As2SeTe2 (space group No. 166) / LDA / volume of the conventional unit cell (hexagonal axes): 375.9 Å³ / number of atoms in the cell: 15 / volume per atom: 25.06 Å³
Lu3Ru2Zn4 (space group C2/m) / PET-OMat-S (machine-learned potential) / volume of the conventional unit cell (18 atoms): 336.1 Å³
AgIn2Au3 (space group No. 12) / r2SCAN / volume of the conventional unit cell (Z = 2): 236.5 Å³ / volume per atom: 19.71 Å³
ReHfSe4 (space group No. 10) / PBE+D3(BJ) / volume of the conventional unit cell (Z = 1): 125.2 Å³ / volume per atom: 20.87 Å³